crystal; symmetry; theory; result
InGaAl2N4; Pm, #6; SCAN; cell volume V (8 atoms) 94.71 Å³
HfGeN2O; Cc; r²SCAN; cell volume V (Z = 4) 340.2 Å³
TiO2; P3221, #154; GGA-PBE; "cell volume V 181.5 Å³; number of formula units Z 3"
famatinite-type Cu3SbSe4; -; GGA-PBEsol; "cell volume V 354.1 Å³; number of atoms in the cell 16; volume per atom 22.13 Å³"
TiMnIrSn; F-43m; r²SCAN; "cell volume V 254.7 Å³; number of formula units Z 4"
CoCuAl5; R3m, #160; MACE-MPA-0 (machine-learned potential); "cell volume V (hexagonal axes, 21 atoms) 302.3 Å³; volume per atom 14.39 Å³"
SnSi3CGe3; R3m, #160; HSE; cell volume V (hexagonal axes, Z = 3) 477.7 Å³
TaO; Pm-3m, #221; GGA-PBEsol; "cell volume V 73.62 Å³; number of formula units Z 3"
NiFe; R-3m, #166; GGA-PBE; "cell volume V (hexagonal axes, 6 atoms) 67.86 Å³; volume per atom 11.31 Å³"
Ba2CaMg6Sb6; P-31m, #162; r²SCAN; cell volume V (15 atoms) 470.0 Å³
Eu2GaAl3; R-3m; GGA-PBEsol; "cell volume V (hexagonal axes) 371.1 Å³; number of formula units Z 3; volume per atom 20.61 Å³"
Li4Ca3AlPN6; Cm, #8; r²SCAN; "cell volume V 342.6 Å³; number of atoms in the cell 30"